- Sr2CuRhO6 (I4/m): r²SCAN isochoric heat capacity (50 K) 38 J/(mol K), isochoric heat capacity (100 K) 99 J/(mol K), isochoric heat capacity (200 K) 174 J/(mol K), isochoric heat capacity (298 K) 208 J/(mol K), isochoric heat capacity (600 K) 237 J/(mol K), isochoric heat capacity (1000 K) 245 J/(mol K)
- Pd-Au-Bi compound Pd2AuBi2 (P4/mbm): r²SCAN energy above hull 92 meV/atom, cohesive energy 3.38 eV/atom, states at Fermi level 0.33 per eV per atom, unenhanced Sommerfeld coefficient 3.85 mJ/(mol K²), density 13.07 g/cm³, formation energy with spin-orbit coupling -0.076 eV/atom
- Ba7BiTe5 (barium bismuth telluride) (Cmcm): r2SCAN+rVV10 energy above hull 40 meV/atom, cohesive energy 4.18 eV/atom, states at Fermi level 0.17 per eV per atom, unenhanced Sommerfeld coefficient 5.2 mJ/(mol K²), density 5.15 g/cm³, formation energy with spin-orbit coupling -1.818 eV/atom
- Ir-Ru compound IrRu (I4_1/amd): PBEsol+DMFT electronic heat capacity coefficient γ 4.528 mJ/(mol K²)